With r²SCAN, we obtain for Sn substituting for Ga (site 3 of 4) in CdGa5Al5O16 (space group Cm) (1 in 5) a calculated largest Eg near the Fermi energy of 2.477 eV and a calculated HOMO-LUMO gap of 0.000 eV.
Calculations on P_N (site 2 of 3) in YWN3 (space group Pm, no. 6) (site fraction 1/21) with DD-RSH-CAM yield a calculated largest Eg near the Fermi energy of 1.724 eV and a calculated HOMO-LUMO gap of 1.724 eV.